Be₂Cd₃STe₄ (Imm2, no. 44), at 4 gigapascals; r²SCAN; first-shell Cd bond distance (max.): 2.792 Å; relative change in volume ΔV/V_0: -6.803 %